{"formula": "Co2PBi", "sg": "P-6m2", "xc": "PET-OMat-S (machine-learned potential)", "conventional cell volume (4 atoms) [Å³]": 62.38}
{"formula": "SrMn(CO3)2", "sg": "P-1", "xc": "r2SCAN+U", "conventional cell volume (Z = 2) [Å³]": 240.4}
{"formula": "ZnO", "sg": "Cmc21", "xc": "MACE-MPA-0 (machine-learned potential)", "conventional cell volume (8 atoms) [Å³]": 99.33, "volume per atom [Å³]": 12.42}
{"formula": "ordered NaSbTe0.5Se1.5", "sg": "Pm", "xc": "PBE+D3(BJ)", "conventional cell volume [Å³]": 214.1, "number of atoms in the cell": 8, "volume per atom [Å³]": 26.77}
{"formula": "K3TlF4", "sg": "I4/mmm", "xc": "r2SCAN", "conventional cell volume [Å³]": 313.3, "number of atoms in the cell": 16, "volume per atom [Å³]": 19.58}
{"formula": "Eu2MgTaO6", "sg": "P2_1/c", "xc": "r2SCAN", "conventional cell volume [Å³]": 247.0, "number of atoms in the cell": 20}
{"formula": "ordered MgS0.2Se0.4Te0.4", "sg": "Imm2", "xc": "LDA", "conventional cell volume [Å³]": 555.9, "number of atoms in the cell": 20}
{"formula": "CoPtPd2Si4", "sg": "Pm", "xc": "PBEsol", "conventional cell volume [Å³]": 110.5, "number of formula units Z": 1, "volume per atom [Å³]": 13.81}
{"formula": "La2C", "sg": "R-3m", "xc": "r2SCAN", "conventional cell volume (hexagonal axes, Z = 3) [Å³]": 252.4}
{"formula": "Cs2InBr3Cl2", "sg": "Cm", "xc": "r2SCAN", "conventional cell volume (16 atoms) [Å³]": 636.0}
{"formula": "Y2NiPtGa4Al8", "sg": "I4/mmm", "xc": "SevenNet-l3i5 (machine-learned potential)", "conventional cell volume [Å³]": 577.3, "number of atoms in the cell": 32}
{"formula": "Ca3WO6", "sg": "C2/m", "xc": "MACE-MPA-0 (machine-learned potential)", "conventional cell volume (Z = 2) [Å³]": 272.8}
{"formula": "Cs2LiBi", "sg": "Cmcm", "xc": "HSEsol", "conventional cell volume (16 atoms) [Å³]": 702.2}
{"formula": "MgZnCd2Te3Se", "sg": "Cm", "xc": "PBEsol", "conventional cell volume [Å³]": 490.0, "number of formula units Z": 2}
{"formula": "KAuCl2", "sg": "C2/m", "xc": "MS-B86bl", "conventional cell volume [Å³]": 346.4, "number of atoms in the cell": 8}
{"formula": "V2O", "sg": "P-3m1", "xc": "MS2", "conventional cell volume (3 atoms) [Å³]": 31.13, "volume per atom [Å³]": 10.38}
{"formula": "HgZnSiSe4", "sg": "I-4", "xc": "PET-OMAD-S (machine-learned potential)", "conventional cell volume (14 atoms) [Å³]": 352.8}
{"formula": "BaAl2PbO6", "sg": "R-3", "xc": "MACE-MPA-0 (machine-learned potential)", "conventional cell volume (hexagonal axes) [Å³]": 462.3, "number of formula units Z": 3}
{"formula": "InAl2P3", "sg": "Imm2", "xc": "r2SCAN", "conventional cell volume (12 atoms) [Å³]": 265.2}
{"formula": "Tl3SbS3", "sg": "R3m", "xc": "r2SCAN", "conventional cell volume (hexagonal axes, Z = 3) [Å³]": 609.0}
{"formula": "Cs2NaFeAs2", "sg": "Ibam", "xc": "r2SCAN", "conventional cell volume [Å³]": 734.2, "number of atoms in the cell": 24}
{"formula": "RbAlAs", "sg": "C2/m", "xc": "PET-OMat-S+D3(BJ) (machine-learned potential)", "conventional cell volume (Z = 4) [Å³]": 324.6}
{"formula": "NaAg2Cu2Fe5Se10", "sg": "P222", "xc": "r2SCAN", "conventional cell volume [Å³]": 1028, "number of atoms in the cell": 40}
{"formula": "ThCoBeGa2", "sg": "I4mm", "xc": "r2SCAN", "conventional cell volume [Å³]": 167.0, "number of atoms in the cell": 10}